Simulation summary

Ba-site Ho (Ho_Ba) in Ba₇Zr(BO₃)₆ (space group No. 148) (on the 3a site, fractional coordinates 0, 0, 0) was studied in HSE06 (remark: further charges may be stable; 4f levels left out), where its donor level (+1/0) above E_v equals 5.11 eV and its donor level (+1/0) below E_c equals 0.63 eV.
Within r2SCAN with HSE06 band edges, F-site O (O_F) in Ba₂Mg₃F₁₀ (space group No. 12) (Wyck. 4i, x/a = 0.37, y/b = 0, z/c = 0.26) is found to have a number of unpaired electrons in the +1 charge state of 2, a number of unpaired electrons in the 0 charge state of 1 and a number of unpaired electrons in the -1 charge state of 0.00.
Cd2SnGeN4 (space group I-4) was studied in B3LYP, where its calculated band gap E_g equals 1.47 eV.
P-site Si (Si_P) in Ga₂BiP (space group No. 122) was studied in a hydrogen-like model (on r2SCAN's band mass) (remark: a hydrogen-like estimate), where its acceptor energy level E_A measured from the top of the valence band equals 0.01 eV and its min(E_T − E_V, E_C − E_T) for the deepest defect level equals 0.01 eV.